Sc2PtCu (space group P4/mmm) / DFT-r2SCAN / color coordinate L*: 73 / redness (a*): 5 / CIELAB b*: 24 / C*ab: 25